Formula	Symmetry	Method	Result
CoEuGe2Mn	I-4m2, no. 119	r2SCAN	energy above hull 28 meV/atom; cohesive energy 4.06 eV/atom; states at Fermi level 0.55 per eV per atom; unenhanced Sommerfeld coefficient 6.50 mJ/(mol K²); density 7.59 g/cm³
Cu3Au4	I4/mmm	r2SCAN	energy above hull 22 meV/atom; cohesive energy 3.65 eV/atom; states at Fermi level 0.28 per eV per atom; unenhanced Sommerfeld coefficient 4.62 mJ/(mol K²); density 15.52 g/cm³; formation energy with spin-orbit coupling -0.033 eV/atom
B2CoHf2	P4/mbm, no. 127	r2SCAN	energy above hull 79 meV/atom; cohesive energy 6.69 eV/atom; states at Fermi level 0.31 per eV per atom; unenhanced Sommerfeld coefficient 3.65 mJ/(mol K²); density 11.69 g/cm³; formation energy with spin-orbit coupling -0.730 eV/atom
Al4Ca2CuIr	Amm2, no. 38	r2SCAN	energy above hull 17 meV/atom; cohesive energy 4.26 eV/atom; states at Fermi level 0.38 per eV per atom; unenhanced Sommerfeld coefficient 7.28 mJ/(mol K²); density 4.72 g/cm³; formation energy with spin-orbit coupling -0.566 eV/atom
AlIn3Pd4	P4/mmm, no. 123	r2SCAN	energy above hull 23 meV/atom; cohesive energy 4.04 eV/atom; states at Fermi level 0.31 per eV per atom; unenhanced Sommerfeld coefficient 5.76 mJ/(mol K²); density 9.94 g/cm³
NiP3W2	C2/m, no. 12	r2SCAN	energy above hull 45 meV/atom; cohesive energy 5.56 eV/atom; states at Fermi level 0.37 per eV per atom; unenhanced Sommerfeld coefficient 5.28 mJ/(mol K²); density 10.26 g/cm³; formation energy with spin-orbit coupling -0.417 eV/atom
LaNiP	P63/mmc, no. 194	r2SCAN	energy above hull 11 meV/atom; cohesive energy 5.26 eV/atom; states at Fermi level 0.50 per eV per atom; unenhanced Sommerfeld coefficient 3.54 mJ/(mol K²); density 6.60 g/cm³
A-site-ordered perovskite Cu3Mn4O12Yb	-	r²SCAN+U	energy above hull 14 meV/atom; states at Fermi level 0.31 per eV per atom; unenhanced Sommerfeld coefficient 14.8 mJ/(mol K²); density 6.76 g/cm³; formation energy with spin-orbit coupling -1.792 eV/atom
Ti5VCo6	Immm	r2SCAN	energy above hull 0.0 meV/atom; cohesive energy 5.07 eV/atom; states at Fermi level 0.50 per eV per atom; unenhanced Sommerfeld coefficient 14.3 mJ/(mol K²); density 6.79 g/cm³
AgInSr2	Fm-3m, no. 225	r2SCAN	energy above hull 70 meV/atom; cohesive energy 2.57 eV/atom; states at Fermi level 0.75 per eV per atom; unenhanced Sommerfeld coefficient 7.08 mJ/(mol K²); density 5.20 g/cm³
GeLaZn11	C2/m, no. 12	r2SCAN	energy above hull 96 meV/atom; cohesive energy 2.01 eV/atom; states at Fermi level 0.28 per eV per atom; unenhanced Sommerfeld coefficient 8.5 mJ/(mol K²); density 7.36 g/cm³
Sr2Ca3Au4	P21/c	r2SCAN	energy above hull 0.0 meV/atom; cohesive energy 3.42 eV/atom; states at Fermi level 0.51 per eV per atom; unenhanced Sommerfeld coefficient 10.80 mJ/(mol K²); density 7.17 g/cm³; formation energy with spin-orbit coupling -0.810 eV/atom
Sr2PtSn2	C2/m	r2SCAN	energy above hull 20 meV/atom; cohesive energy 4.02 eV/atom; states at Fermi level 0.45 per eV per atom; unenhanced Sommerfeld coefficient 5.30 mJ/(mol K²); density 7.03 g/cm³; formation energy with spin-orbit coupling -0.848 eV/atom
MnFe	Cm	r2SCAN	energy above hull 64 meV/atom; cohesive energy 3.88 eV/atom; states at Fermi level 0.66 per eV per atom; unenhanced Sommerfeld coefficient 3.14 mJ/(mol K²); density 7.26 g/cm³
SSc2Se	R3m, no. 160	r2SCAN	energy above hull 39 meV/atom; cohesive energy 5.36 eV/atom; states at Fermi level 0.14 per eV per atom; unenhanced Sommerfeld coefficient 1.28 mJ/(mol K²); density 4.39 g/cm³
TaNi14Ga	P4/mmm	r2SCAN	energy above hull 57 meV/atom; cohesive energy 4.86 eV/atom; states at Fermi level 1.02 per eV per atom; unenhanced Sommerfeld coefficient 38.4 mJ/(mol K²); density 10.07 g/cm³; formation energy with spin-orbit coupling -0.116 eV/atom